Calculated properties

At the r2SCAN level, AlPt2 (Fm-3m, No. 225) shows a net spin moment of 0.00 μB per atom.
At the HSE06 level, the point defect Rh_Si in Pt2Si (diplatinum silicide) (I4/mmm, No. 139) (substitution level 1/8) shows an electronic density of states near the Fermi level (within about 0.4 eV) of 0.356 states/eV per atom.
At the HSE06+SOC level, holes in cubic KCdF3 (Pm-3m) shows an absolute Seebeck coefficient S(T = 600 K) at doping level N = 1e+18 cm⁻³ of 750 μV K⁻¹, an absolute Seebeck coefficient S(T = 600 K) at doping level N = 1e+19 cm⁻³ of 551 μV K⁻¹, an absolute Seebeck coefficient S(T = 600 K) at doping level N = 1e+20 cm⁻³ of 353 μV K⁻¹ and an absolute Seebeck coefficient S(T = 600 K) at doping level N = 1e+21 cm⁻³ of 155 μV K⁻¹.
According to r2SCAN, the (110) surface plane of normal spinel magnesium indium sulfide (outermost layer half a layer of S, subsurface half a layer of In, half a layer of S and MgInS2) has an offset of occupied surface levels above the VB edge of 0.62 eV and a tensile surface stress τ averaged over in-plane directions of 0.1 N/m.
At the r2SCAN level, InTi6Ge (Amm2, No. 38) shows a bulk resistivity times mean free path along the axis where the product is largest of 51.7 ×10⁻¹⁶ Ω m².
At the r2SCAN+SOC level, NaIn2AlCl6 (P-3m1) shows a valence-band spin-splitting energy of 0.00 meV, a linear-in-k valence-band spin-splitting parameter of 0.00 eV Å, a conduction band spin-splitting energy of 0.00 meV and a conduction-band spin-splitting coefficient α of 0.00 eV Å.
As measured, Fe2B (I4/mcm) has a formation enthalpy of -17 kcal/mol (298 K). At the HSE06 level, tetragonal Fe2B (I4/mcm) shows a ΔEf of -0.15 eV/atom.
According to PBEsol, PbMnSc (P4/nmm, No. 129) has a calculated density of 8.626 g/cm3, a mean nearest-neighbour (NN) spacing of 2.812 angstrom, a lattice constant a of 4.107 angstrom, a c-axis length of 7.008 angstrom and a mean Pb-site bond distance (CN = 9) of 2.862 angstrom.
At the r2SCAN level, AlZn3Ag4 (I4/mmm, No. 139) shows an optical absorption per unit volume of a small spherical particle in water between 400 and 700 nm of 15 μm²/μm³ and an optical absorption per unit volume of a small spherical particle in water between 700 and 1350 nm of 3.0 μm²/μm³.
According to r2SCAN with HSE06 band edges, In on Y's site in cubic Y2O3 (Ia-3) (site 8a at 0 0 0) has a luminescence band width at 300 K for capture of a hole by the defect with charge -2 of 0.69 eV.
According to rVV10, InSbGeSe4 (R3m, No. 160) (remark: without LO-TO splitting) has a top zone-centre optical mode of 194 1/cm.
At the r2SCAN+SOC level, CuBaAs (P-6m2, No. 187) (remark: The undoped crystal's own electrons and holes change the coefficient by 10 μV/K or more up to 10¹⁸ per cm³ at 300 K, up to 10¹⁹ at 600 K and up to 10²⁰ at 900 K, and the second set's often at heavier doping and lower temperature too. Those values hang on the gap, and on giving electrons and holes the same relaxation time. r2SCAN usually makes a gap too narrow. HSE06 gives these bands a gap of 0.55 eV) shows an intrinsic electrical conductivity in the a direction divided by the relaxation time at 300 K of 0.35 ×10¹⁸ per Ω m s, an intrinsic electrical conductivity in the a direction divided by the relaxation time at 600 K of 4.1 ×10¹⁸ per Ω m s, an intrinsic electrical conductivity in the a direction divided by the relaxation time at 900 K of 11 ×10¹⁸ per Ω m s, an intrinsic c-axis conductivity normalised by the relaxation time τ at 300 K of 0.090 ×10¹⁸ per Ω m s, an intrinsic c-axis conductivity normalised by the relaxation time τ at 600 K of 1.0 ×10¹⁸ per Ω m s and an intrinsic c-axis conductivity normalised by the relaxation time τ at 900 K of 2.7 ×10¹⁸ per Ω m s.
According to PBEsol, TaRu3RhAl3 (Amm2) has a K0 of 237 GPa.
According to r2SCAN, MgNi2IrB (P4/mmm) has a bulk resistivity times mean free path along the axis where the product is largest of 85.2 ×10⁻¹⁶ Ω m².
According to Boltzmann equation in the hybrid HSE06, with Sc's mass set to 69.7, NdScO3 (neodymium scandate) (Pnma, No. 62) (temperature: 300, grain: 20, mass of: Sc, mass: 69.7) has an orientationally averaged κph at T = 300 K from the BTE with HSE06 force constants and an artificial mass for one element of 4.84 W/(m K), a phonon thermal conductivity κph in the best heat-conducting direction at 300 K from HSE06 Boltzmann transport, with the mass of one atomic species altered of 5.24 W/(m K), a lattice thermal conductivity along the least conductive direction at 300 K (BTE, HSE06, atomic mass of one element changed) of 4.56 W/(m K), a κph along the most conductive direction divided by κph along the least conductive at 300 K (Peierls–Boltzmann equation, HSE06, one element's mass artificially changed) of 1.15, a mean lattice thermal conductivity κl at 300 K from HSE06 Boltzmann transport, with all elements monoisotopic and one assigned a different mass of 4.88 W/(m K) and a HSE06-BTE average phonon linewidth normalized by frequency at 300 K with mass substitution on one element of 2.64 %.
According to PBEsol, with HSE06's band energies, BeSiP2 (I-42d) (carriers: electrons) has an acoustic-mode share of the resistance to electron transport, to the nearest 5 percent of 35 % and a HSE06 electron DOS effective mass of 0.84 m_0.